Simulation summary

compound; symmetry; functional; remark; result
Ni2B; No. 140; SOGGA11; -; "conventional cell volume 112.2 Å³; number of formula units Z 4"
Mo3AsP2; No. 190; r2SCAN meta-GGA; -; "unit cell volume 180.0 Å³; number of atoms in the cell 12; volume per atom 15.00 Å³"
hexagonal CdS; -; r2SCAN meta-GGA; -; unit-cell volume (Z = 2) 101.6 Å³
GaAl4N2P3; No. 119; MACE-MPA-0+D3(BJ) (machine-learned potential); -; volume of the conventional unit cell (20 atoms) 308.1 Å³
HfZr2VS8; P3m1; rev-vdW-DF2; -; "unit cell volume (12 atoms) 251.7 Å³; volume per atom 20.97 Å³"
C28H16S2; No. 14; PET-OMAD-S+D3(BJ) (machine-learned potential); -; "volume of the unit cell 871.2 Å³; number of atoms in the cell 92"
WPd2Pt; No. 69; SOGGA; -; "unit-cell volume 232.9 Å³; number of formula units Z 4; volume per atom 14.55 Å³"
TiTa; No. 65; r2SCAN meta-GGA; -; unit-cell volume (Z = 2) 70.11 Å³
Ti2MoAl; No. 131; PET-OMAD-S (machine-learned potential); -; cell volume V (8 atoms) 123.9 Å³
CdCu2O3; No. 156; SevenNet-l3i5 (machine-learned potential); -; "cell volume V 160.4 Å³; number of formula units Z 2; volume per atom 13.37 Å³"
SrMgO2; P4/nmm; rigid-ion Morse (force field); -; "unit cell volume 112.9 Å³; number of formula units Z 2"
Ta2WRu; No. 225; r2SCAN meta-GGA; -; volume of the conventional unit cell (Z = 4) 259.5 Å³
Y2Ga4AlBN8; No. 38; r2SCAN meta-GGA; -; "volume of the conventional unit cell 371.3 Å³; number of atoms in the cell 32; volume per atom 11.60 Å³"
MoBr2Cl2; P2/c; r2SCAN+D4; -; unit-cell volume (Z = 2) 281.1 Å³
LiSrHfNbO6; F-43m; SOGGA11; -; "unit cell volume 528.5 Å³; number of formula units Z 4; volume per atom 13.21 Å³"
1T-PtSe2; No. 164; rev-vdW-DF2; -; conventional cell volume (3 atoms) 61.66 Å³
Sn2Zn3SeTe4; No. 166; rVV10; -; "conventional cell volume (hexagonal axes, Z = 3) 813.2 Å³; volume per atom 27.11 Å³"
KAuO2; No. 63; GGA-PBEsol; -; volume of the conventional unit cell (16 atoms) 307.4 Å³
ThHCl; No. 166; r2SCAN+rVV10; -; unit cell volume (hexagonal axes, Z = 6) 355.0 Å³
CuAlSnTe4; No. 82; HSE06 hybrid DFT; -; cell volume V (Z = 2) 445.2 Å³
VRuSi; No. 216; GGA-PBEsol; -; "unit-cell volume 181.0 Å³; number of formula units Z 4"
3R-CuInO2; -; vdW-DF-cx; -; "volume of the unit cell (hexagonal axes) 168.4 Å³; number of atoms in the cell 12"
ClF5; No. 36; rev-vdW-DF2; doubtful: two programs disagree under rev-vdW-DF2; "volume of the unit cell 350.1 Å³; number of formula units Z 4"
Cd2SnGeP4; No. 82; r2SCAN meta-GGA; -; "volume of the conventional unit cell 383.5 Å³; number of formula units Z 2; volume per atom 23.97 Å³"